Calculated properties

Zn4KP3 [No. 166], antisite P on the Zn sublattice, site 6c at 0 0 0.41; r2SCAN with HSE06 band edges (remark: further charges may be stable); (+/3+) transition level above the valence band 0.17 eV; (+/3+) transition level below the conduction band 1.03 eV
stannite HgCu2SiTe4 [No. 121], missing Si atom; HSE06 hybrid DFT; (3-/2-) triple acceptor level above the valence band 0.83 eV
4H-silicon carbide, pair made of a missing Si atom and Mg incorporated on the Si sublattice; r2SCAN meta-GGA (remark: Mg_Si–v_Si(-3) can rearrange into a lower defect; Mg_Si–v_Si(-4) may not be converged; Mg_Si–v_Si can rearrange into a lower defect); (4-/3-) transition level above the valence band 2.63 eV
Nb3TeI7 [No. 156], missing Te atom; HSE06 hybrid DFT; (0/+) donor level above the valence band 0.31 eV; (0/+) donor level below the conduction band 0.86 eV
zinc blende gallium arsenide, Zn incorporated on the Ga sublattice; HSE06 hybrid DFT; (-/0) acceptor level above the valence band 0.03 eV; (-/0) acceptor level below the conduction band 1.32 eV; vs observed: GaAs (F-43m): defect level above the valence band = 0.0307 eV (for Zn, acceptor on Ga site); GaAs (zincblende, F-43m): defect level above the valence band = 0.031 eV (for Zn, acceptor, Ga site)
AcSF [No. 129], N incorporated on the S sublattice; DD-RSH-CAM; (2+/3+) triple donor level above the valence band 0.43 eV; (2+/3+) triple donor level below the conduction band 3.15 eV; (+/2+) double donor level above the valence band 2.03 eV; (+/2+) double donor level below the conduction band 1.55 eV; (0/+) donor level above the valence band 2.08 eV; (0/+) donor level below the conduction band 1.50 eV
ordered Hg0.5Cd0.5Te [No. 115], Li incorporated on the Hg sublattice; DD-RSH-CAM; (0/+) donor level above the valence band 0.01 eV; (0/+) donor level below the conduction band 0.95 eV; (-/0) acceptor level above the valence band 0.02 eV; (-/0) acceptor level below the conduction band 0.94 eV
monosodium phosphoramidate [No. 173], antisite O on the N sublattice; r2SCAN with HSE06 band edges; (-/+) transition level above the valence band 3.80 eV; (-/+) transition level below the conduction band 3.27 eV